DFT results

- Cu2GaBSe4 in I-4, (101) surface, ending in Se over Ga, from the bulk band edges: DFT (r2SCAN) surface IP 5.05 eV
- Sc3Te4 (scandium telluride) in No. 12: r2SCAN+rVV10 modulus of rigidity 30.1 GPa, elastic modulus 75.2 GPa, Poisson's coefficient ν 0.25, density ρ 5.37 g/cm³, K 49.7 GPa, universal elastic anisotropy index 0.27